Computed values

We ran r²SCAN with hybrid band edges on amorphous Ta0.9Si0.1O2.45 on SiGe (remark: a learned potential made the glass; this method failed its lab check) and found that its conduction band offset (Ta₀.₉Si₀.₁O₂.₄₅ relative to SiGe) is 1.037 eV and its valence band offset (hole barrier) is 3.871 eV.

We ran r²SCAN+rVV10 with HSE06 band edges on the Nb(110)–1L WS₂ interface (remark: this method failed a lab check: a barrier's change between two contacts, against spectra) and found that its Schottky barrier height for electrons is 0.803 eV and its Schottky barrier height for holes is 1.263 eV.

When a HfSiS(001) [P4/nmm]/KH(100) [Fm3̄m] Schottky contact is calculated with r²SCAN+rVV10 with HSE06 band edges (remark: this method failed a lab check: a barrier's change between two metals on one substrate), the Schottky barrier height for electrons is 3.95 eV and the Schottky barrier height for holes is 0.553 eV.

When Cr on ZnTe(001) is calculated with r²SCAN with HSE06 band edges (remark: this method failed a lab check: a barrier's change between two contacts on one III–V crystal; this method failed a lab check: a barrier's change between two nitrides or other such compounds on Si or Ge), the Schottky barrier height for electrons is 1.47 eV and the Schottky barrier height for holes is 0.494 eV.

We ran r²SCAN+rVV10 with HSE06 band edges on Fd-3m LaRh2(100) on Cm AlGa3N4(010) [wurtzite (11-20)] (remark: this method failed a lab check: a barrier's change between two metals on one substrate) and found that its Schottky barrier height for electrons is 1.68 eV and its Schottky barrier height for holes is 2.06 eV.

We ran r²SCAN with HSE06 band edges on NbCrN deposited on ZnO(0001) (remark: this method failed its lab check) and found that its Schottky barrier height for electrons is -0.65 eV and its Schottky barrier height for holes is 3.15 eV.

When WSi₂ deposited on AlP(001) is calculated with r²SCAN with HSE06 band edges (remark: this method failed a lab check: a barrier's change between two contacts on one III–V crystal; this method failed a lab check: a barrier's change between two nitrides or other such compounds on Si or Ge), the Schottky barrier height for electrons is 0.75 eV and the Schottky barrier height for holes is 1.51 eV.

We ran r²SCAN+rVV10 with HSE06 band edges on I41/amd Mo2N(001) on I-42d CuAlTe2(001) (remark: this method failed a lab check: a barrier's change between two metals on one substrate) and found that its Schottky barrier height for electrons is 1.86 eV and its Schottky barrier height for holes is 0.25 eV.

When a PdCoO₂(011̄2) [R3̄m]/AlInAs₂(100) [P4̄m2] [zincblende (110)] Schottky contact is calculated with r²SCAN+rVV10 with HSE06 band edges (remark: this method failed a lab check: a barrier's change between two metals on one substrate), the Schottky barrier height for electrons is 0.57 eV and the Schottky barrier height for holes is 0.83 eV.

When CoZn13 on 3C-SiC(001) is calculated with r²SCAN with HSE06 band edges (remark: this method failed its lab check), the Schottky barrier height for electrons is 0.47 eV and the Schottky barrier height for holes is 1.75 eV.

We ran r²SCAN with hybrid band edges on the a-ScO₁.₂₉N₀.₁₄/InAlAs₂ interface (remark: a learned potential made the glass; this method failed its lab check) and found that its conduction band offset (ScO1.29N0.14 relative to InAlAs2) is 1.767 eV and its valence band offset (hole barrier) is 1.927 eV.

We ran r²SCAN+rVV10 with HSE06 band edges on Fm-3m Th(100) on Ibam SiS2(010) (remark: this method failed a lab check: a barrier's change between two metals on one substrate) and found that its Schottky barrier height for electrons is 1.63 eV and its Schottky barrier height for holes is 2.25 eV.

We ran r²SCAN with hybrid band edges on the a-Al₀.₉Ga₀.₁O₁.₅/InGaP₂ interface (remark: a learned potential made the glass; this method failed its lab check) and found that its conduction band offset (Al₀.₉Ga₀.₁O₁.₅ relative to InGaP₂) is 1.693 eV and its valence band offset (hole barrier) is 3.363 eV.

When a Pd₇Se₂(001) [P2₁/c]/SnO₂(100) [P4₂/mnm] Schottky contact is calculated with r²SCAN+rVV10 with HSE06 band edges (remark: this method failed a lab check: a barrier's change between two metals on one substrate), the Schottky barrier height for electrons is -0.0549 eV and the Schottky barrier height for holes is 2.91 eV.

When TaRh3 on AlGaN2(0001) is calculated with r²SCAN with HSE06 band edges (remark: this method failed its lab check), the Schottky barrier height for electrons is 2.50 eV and the Schottky barrier height for holes is 1.68 eV.

We ran r²SCAN with HSE06 band edges on Pb deposited on GaN(0001) (remark: this method failed its lab check) and found that its Schottky barrier height for electrons is 0.80 eV and its Schottky barrier height for holes is 2.35 eV. When Pb on GaN is measured, the Schottky barrier for electrons is 0.73 eV ((0001) face, laterally homogeneous, extrapolated to n=1, I/V).